Calculated properties

Nb1 Rh3 Ti2 (P4/mmm, no. 123) was studied in DFT-r2SCAN, where its states at the Fermi level equals 1.03 per eV per atom. Within DFT-r2SCAN, Sc2AgGa9 (P4/mmm) is found to have a states at the Fermi level of 0.35 per eV per atom. Within DFT-r2SCAN, Cu14AuSn (Amm2) is found to have a states at the Fermi level of 0.33 per eV per atom. Co1 Ni2 Rh1 (I4/mmm, no. 139) was studied in DFT-r2SCAN, where its states at the Fermi level equals 0.74 per eV per atom.